Computed values

PET-MAD-S 1.6 (machine-learned potential) run on Heusler NbRu2Al finished: unit cell volume (Z = 4) = 233.5 Å³
DFT-PBEsol run on Pb3ZnSTe3 (R3m) finished: unit cell volume (hexagonal axes, 24 atoms) = 845.0 Å³
DFT-r2SCAN run on RbUO3Br (P21/m) finished: unit cell volume (Z = 2) = 269.9 Å³
DFT (LDA) run on Ge3Si2C (I-4m2, No. 119) finished: unit cell volume = 209.8 Å³, number of formula units Z = 2
r2SCAN+rVV10 run on niobium vanadium telluride NbVTe3 (P3m1, No. 156) finished: unit cell volume = 125.5 Å³, number of atoms in the cell = 5
r2SCAN+SOC run on calcium gold silicide CaAuSi3 (I4mm, No. 107) finished: unit cell volume (Z = 2) = 184.0 Å³
r2SCAN+rVV10 run on Zn2Be2SeS3 (P2_1, No. 4) finished: unit cell volume = 277.6 Å³, number of formula units Z = 2
r2SCAN+rVV10 run on Cs2KSc3Hf2S10 (Cm, No. 8) finished: unit cell volume (Z = 6) = 2871 Å³, volume per atom = 26.58 Å³
DFT-r2SCAN run on Cu2Ga4S6IBr (P1, No. 1) finished: unit cell volume = 309.3 Å³, number of formula units Z = 1
DFT-r2SCAN run on titanium sulfide TiS3 (P2_1/m, No. 11) finished: unit cell volume = 154.2 Å³, number of formula units Z = 2, volume per atom = 19.28 Å³
r2SCAN+SOC run on Mg-Y-Ag-Au compound Mg2Y2AgAu3 (I4mm, No. 107) finished: unit cell volume = 326.9 Å³, number of atoms in the cell = 16
DFT-PBE run on K2Au2I3Cl3 (Fmm2, No. 42) finished: unit cell volume = 1521 Å³, number of formula units Z = 4
DFT-HSE06 run on potassium bismuth tungsten oxide KBiW2O8 (C2/c, No. 15) finished: unit cell volume (48 atoms) = 666.2 Å³, volume per atom = 13.88 Å³
DFT-PBEsol run on Ti-Rh-In compound TiRh3In2 (P4/mmm, No. 123) finished: unit cell volume = 94.25 Å³, number of atoms in the cell = 6
r2SCAN+U run on CoAl2TeO8 (Cmmm) finished: unit cell volume (Z = 2) = 226.3 Å³
DFT-PBEsol run on Ru-Co compound Ru7Co (P-6m2, No. 187) finished: unit cell volume = 104.0 Å³, number of formula units Z = 1